First-principles data

crystal & space group & method & result \\
\hline
tetragonal ScZrRuZn & P4mm, no. 99 & r2SCAN & mean Bader basin volume (Sc) 11.1 Å³; mean Bader basin volume (Zr) 14.5 Å³; mean Bader basin volume (Ru) 24.0 Å³; mean Bader basin volume (Zn) 21.4 Å³ \\
trigonal CdMnTeO$_{6}$ & P-31c, no. 163 & r2SCAN+U & mean Bader basin volume (Cd) 14.4 Å³; mean Bader basin volume (Mn) 6.7 Å³; mean Bader basin volume (Te) 8.5 Å³; mean Bader basin volume (O) 12.9 Å³ \\
lithium tungstate(IV) & - & r2SCAN & mean Bader basin volume (Li) 3.1 Å³; mean Bader basin volume (W) 8.9 Å³; mean Bader basin volume (O) 14.2 Å³ \\
monoclinic Na$_{3}$TlCl$_{6}$ & C2, no. 5 & r2SCAN+rVV10 & mean Bader basin volume (Na) 9.0 Å³; mean Bader basin volume (Tl) 17.6 Å³; mean Bader basin volume (Cl) 34.1 Å³ \\